With DFT (PBEsol), we obtain for IrCu [R-3m] a unit cell volume (hexagonal axes, 6 atoms) of 77.94 Å³ and a volume per atom of 12.99 Å³.
With r2SCAN+D3(BJ), we obtain for Nb2Al3Pt3 [Pmmn] a unit cell volume of 247.1 Å³, a number of formula units Z of 2 and a volume per atom of 15.45 Å³.
With r2SCAN meta-GGA, we obtain for Sc$_{2}$TaC$_{2}$ (scandium tantalum carbide) [P-3m1] a unit cell volume (5 atoms) of 72.15 Å³ and a volume per atom of 14.43 Å³.
Calculations on In3ScO6 [R3] with MACE-MPA-0 (machine-learned potential) yield a unit cell volume (hexagonal axes) of 388.0 Å³ and a number of formula units Z of 3.
Calculations on Co$_{4}$PtNi$_{2}$ intermetallic [R3m] with EAM (force field) yield a unit cell volume (hexagonal axes, 21 atoms) of 244.7 Å³ and a volume per atom of 11.65 Å³.
Calculations on K$_{2}$PdC$_{2}$ (potassium palladium carbide) [P-3m1] with vdW-DF-cx yield a unit cell volume of 119.4 Å³, a number of formula units Z of 1 and a volume per atom of 23.88 Å³.
Calculations on V2AlC [R3m] with PET-OMAD-S (machine-learned potential) yield a unit cell volume (hexagonal axes) of 140.2 Å³ and a number of formula units Z of 3.
With DFT (PBEsol), we obtain for BiAg$_{2}$NaBr$_{3}$Cl$_{3}$ [P1] a unit cell volume of 274.5 Å³ and a number of formula units Z of 1.
Calculations on HgMgSiGeP$_{4}$ [I-4] with AM05 yield a unit cell volume of 345.5 Å³ and a number of formula units Z of 2.
Calculations on ErZn11Al [C2/m] with r2SCAN meta-GGA yield a unit cell volume (26 atoms) of 394.2 Å³.
With r2SCAN+D3(BJ), we obtain for CaRaBaSeO$_{6}$ [F-43m] a unit cell volume of 559.0 Å³, a number of atoms in the cell of 40 and a volume per atom of 13.97 Å³.
With DFT (PBEsol), we obtain for Mg$_{5}$Al$_{16}$O$_{3}$ (magnesium aluminum oxide) [I4/mmm] a unit cell volume of 728.2 Å³ and a number of atoms in the cell of 48.